BiRh2Te3(110) [No. 6]; RPBE; E_ad of C using RPBE 4.23 eV; DFT-RPBE CH3 adsorption energy 1.02 eV; RPBE adsorption energy of C relative to that of CH3 3.21 eV
half-Heusler MgPdSb [No. 216]; RPBE (remark: +4.22 eV on another face); E_ad of C using RPBE 3.63 eV
Mn4Fe3Al [Immm], (114) surface, slab: large; RPBE; E_ad of C using RPBE 1.47 eV; E_ad of O using RPBE -1.21 eV; difference in energy of adsorption (C minus O) at the GGA-RPBE level 2.67 eV
Hf2Nb2C3 [R-3m], (10-17) surface; RPBE; E_ad of C using RPBE 1.22 eV; E_ad of O using RPBE -2.55 eV; difference in energy of adsorption (C minus O) at the GGA-RPBE level 3.77 eV